1. AgZn₃Al₂ (Pmc2₁, #26): r2SCAN perceptual lightness L* 93, CIE a* 0.00, CIELAB yellow-blue coordinate b* 0.00, C* value in CIELAB color space 1